[LDA] Zr3Pb (P63/mmc), on the lattice of Zr3Ga: density of states within about 0.2 eV of the Fermi level = 0.716 states/eV per atom
[HSE12] MoPt2-type Ni₂V, -2.4% equibiaxial strain in (001): density of states within about 0.2 eV of the Fermi level = 0.480 states/eV per atom, mean Fermi velocity = 6.097 10⁵ m/s, energy relative to the unstrained cell = 17.96 meV/atom, mean in-plane stress, positive in tension = -11.47 GPa
[HISS] ordered W₀.₆₂₅Mo₀.₃₇₅ (R32), (101̄0) surface plane, 10.2 Å thick layer: density of states within about 0.2 eV of the Fermi level = 0.555 states/eV per atom
[r²SCAN] FeNi4 (Immm), -1.5% biaxial strain in the (100) plane: density of states within about 0.2 eV of the Fermi level = 0.919 states/eV per atom, spin polarisation near the Fermi level = -68.65 %, largest spin moment on one atom = 3.028 μB, energy relative to the unstrained cell = 6.274 meV/atom, mean in-plane stress, positive in tension = -6.306 GPa
[vdW-DF3-opt2] A15 RhCr₃ (Pm3̄n): density of states within about 0.2 eV of the Fermi level = 1.625 states/eV per atom
[PBEsol] Zr2Ti3RuN6 (C2/m), (010) surface, 13.8 Å film: density of states within about 0.2 eV of the Fermi level = 0.674 states/eV per atom
[HSE06] Zn₃PdIr₂ (Cmmm): density of states within about 0.2 eV of the Fermi level = 0.265 states/eV per atom
[r²SCAN] In₂Au₂Sb (P3m1), pressurized to 1 GPa: density of states within about 0.2 eV of the Fermi level = 0.373 states/eV per atom
[LDA] PtMoSe3Te (Pm): density of states within about 0.2 eV of the Fermi level = 0.591 states/eV per atom
[optB88-vdW] D022 VNi3 (I4/mmm), +1.12% shear strain between [100] and [001]: density of states within about 0.2 eV of the Fermi level = 0.684 states/eV per atom, mean Fermi velocity = 2.693 10⁵ m/s, energy relative to the unstrained cell = 0.476 meV/atom, shear stress = 1.271 GPa
[PBEsol] Cr₂Hf₃C₂N₃ (R3m): density of states within about 0.2 eV of the Fermi level = 0.467 states/eV per atom, spin polarisation near the Fermi level = 46.47 %, largest spin moment on one atom = 1.722 μB
[r²SCAN] SnTi₂ (I4/mmm), shear strain of +3.6% between the [001] and [100] directions: density of states within about 0.2 eV of the Fermi level = 1.074 states/eV per atom, mean Fermi velocity = 1.881 10⁵ m/s, energy relative to the unstrained cell = 7.032 meV/atom, shear stress = 3.432 GPa